Calculated properties

[PBE+D3(BJ)] Cs2TeBr3Cl3 (Fmm2): cell volume V (36 atoms) = 1245 Å³
[PET-OMat-S (machine-learned potential)] tetragonal Mn2YBaO5 (P4/mmm) (remark: not the ground state): unit cell volume = 123.6 Å³, number of atoms in the cell = 9
[hybrid DFT (HSE06)] SrN6 (Fddd): unit cell volume = 852.7 Å³, number of formula units Z = 8
[SOGGA] tetragonal Ga2Au2Ba (I4/mmm): volume of the unit cell (10 atoms) = 220.6 Å³
[SevenNet-l3i5 (machine-learned potential)] FePt4Co2Ni (P-4m2) (remark: doubtful: it relaxed to a cell whose proportions differ from the given one's by over 8%): unit cell volume (Z = 1) = 106.1 Å³, volume per atom = 13.27 Å³
[PBE+U] K2CoMnF7 (Imma): cell volume = 676.3 Å³, number of formula units Z = 4, volume per atom = 15.37 Å³
[r2SCAN+U] CuGaO(AsO4) (Pnma): cell volume V (32 atoms) = 368.3 Å³
[DFT (r2SCAN)] Na2HgGeO4 (Pmn21): unit cell volume = 235.8 Å³, number of atoms in the cell = 16, volume per atom = 14.74 Å³
[hybrid DFT (HSE06)] orthorhombic CoRu2Mo (Pmm2): unit cell volume = 103.1 Å³, number of formula units Z = 2
[DFT (r2SCAN)] simple cubic Bi: unit cell volume (1 atom) = 34.52 Å³
[PET-MAD-S 1.6 (machine-learned potential)] orthorhombic Al4Ca (Fmmm): unit cell volume = 420.5 Å³, number of formula units Z = 4
[r2SCAN+SOC] hexagonal NbSe2 (P63/mmc): unit-cell volume (Z = 2) = 153.4 Å³, volume per atom = 25.56 Å³
[r2SCAN+D3(BJ)] trigonal Zr3S4Te2 (P3m1): cell volume V (Z = 1) = 227.9 Å³, volume per atom = 25.32 Å³
[optB88-vdW] CuNi3Al4 (P4/mmm): conventional cell volume (8 atoms) = 100.3 Å³
[BLYP] rhombohedral PbCdTl2Br6 (R3): volume of the conventional unit cell (hexagonal axes, 30 atoms) = 1188 Å³
[r2SCAN+rVV10] cubic ordered CdTe0.25Se0.75 (P-43m): volume of the unit cell (8 atoms) = 239.0 Å³
[DFT-PBEsol] Suzuki-type MgLi6Cl8: unit cell volume (Z = 4) = 1063 Å³
[DFT (r2SCAN)] Hf2Zr3Rh (R-3m): cell volume V (hexagonal axes) = 383.5 Å³, number of atoms in the cell = 18, volume per atom = 21.30 Å³
[PET-OMat-S (machine-learned potential)] rhombohedral NiInF6 (R-3): unit cell volume (hexagonal axes, Z = 3) = 327.0 Å³, volume per atom = 13.63 Å³
[DFT (r2SCAN)] monoclinic HgBi2Na4O8 (P2/m): cell volume V (15 atoms) = 222.6 Å³, volume per atom = 14.84 Å³
[r2SCAN+rVV10] tetragonal WAgCsO4 (I-4): volume of the conventional unit cell (Z = 2) = 296.2 Å³
[PET-MAD-S 1.6 (machine-learned potential)] tetragonal GeSb2Te4 (I-4m2): volume of the unit cell = 445.2 Å³, number of atoms in the cell = 14
[DFT (r2SCAN)] orthorhombic CoMoB (Pnma): cell volume = 120.7 Å³, number of formula units Z = 4
[MS1] rhombohedral GaCuPdBa (R3m): unit cell volume (hexagonal axes, Z = 3) = 279.6 Å³
[OFR2] SrCuGa3 (I4mm): conventional cell volume (Z = 2) = 191.0 Å³
[DFT (r2SCAN)] LaCu3Al4O12 (Im-3): cell volume (Z = 2) = 370.0 Å³
[rev-vdW-DF2] trigonal In3AuPd2 (P-3m1): conventional cell volume = 112.9 Å³, number of atoms in the cell = 6
[MACE-MPA-0 (machine-learned potential)] ZrTi5O8 (Cmmm): unit-cell volume = 299.1 Å³, number of formula units Z = 2
[r2SCAN+rVV10] orthorhombic InCuSrS3 (Cmcm): unit-cell volume = 491.5 Å³, number of formula units Z = 4
[DFT (r2SCAN)] Sr2NiPt3Sb4 (P-4m2): unit cell volume = 228.8 Å³, number of formula units Z = 1
[DFT (r2SCAN)] tetragonal HfPbO3 (I4/mcm): cell volume = 275.9 Å³, number of formula units Z = 4, volume per atom = 13.80 Å³
[DFT (r2SCAN)] orthorhombic HfInF7 (Cmcm): unit cell volume (Z = 4) = 578.5 Å³